First-principles data

GaInS2 [P63mc, No. 186] was studied in r2SCAN+D3(BJ), where its conventional cell volume equals 190.5 Å³, its number of formula units Z equals 2 and its volume per atom equals 23.81 Å³.

Ga5InSe5S [Cm, No. 8] was studied in PET-MAD-S 1.6+D3(BJ) (machine-learned potential), where its conventional cell volume equals 591.7 Å³ and its number of formula units Z equals 2.

SnIrZr [F-43m, No. 216] was studied in r2SCAN, where its conventional cell volume equals 257.5 Å³ and its number of atoms in the cell equals 12.

Within rev-vdW-DF2, Ti3Au [I4/mmm] is found to have a conventional cell volume (Z = 2) of 132.3 Å³.

rock salt SrO [Fm-3m, No. 225] was studied in PET-OMAD-S (machine-learned potential), where its conventional cell volume equals 134.6 Å³ and its number of formula units Z equals 4.

Within LDA, CsNa2ScCl6 [R3] is found to have a conventional cell volume (hexagonal axes, Z = 3) of 765.8 Å³.

Within PBEsol, Sn2Pd2YCa [P-3m1, No. 164] is found to have a conventional cell volume of 131.5 Å³, a number of atoms in the cell of 6 and a volume per atom of 21.91 Å³.

SnPb3Se4 [C2/m, No. 12] was studied in HSE06, where its conventional cell volume (Z = 2) equals 461.3 Å³ and its volume per atom equals 28.83 Å³.

Ba2LaRh [P4/nmm] was studied in PET-OMat-S (machine-learned potential), where its conventional cell volume equals 345.4 Å³ and its number of formula units Z equals 2.

GeSi3O8 [C2, No. 5] was studied in rigid-ion Morse (force field), where its conventional cell volume equals 347.7 Å³, its number of atoms in the cell equals 24 and its volume per atom equals 14.49 Å³.

TaAlPb2O6 [P4/mmm, No. 123] was studied in PBEsol, where its conventional cell volume equals 121.5 Å³, its number of formula units Z equals 1 and its volume per atom equals 12.15 Å³.

Within PET-OMat-S (machine-learned potential), ReNiP [P-62m] is found to have a conventional cell volume of 108.5 Å³, a number of formula units Z of 3 and a volume per atom of 12.06 Å³.

Ru2LaGe2N [Fmmm, No. 69] was studied in PET-OMat-S (machine-learned potential), where its conventional cell volume (24 atoms) equals 424.3 Å³.

Within r2SCAN, B2 RuZr [Pm-3m, No. 221] is found to have a conventional cell volume (Z = 1) of 34.64 Å³.

Within r2SCAN, CdZn2WAs4 [I-42m] is found to have a conventional cell volume (Z = 2) of 383.8 Å³.

Within r2SCAN, Pd2Ni13Ta5 [I4/m, No. 87] is found to have a conventional cell volume of 498.4 Å³ and a number of atoms in the cell of 40.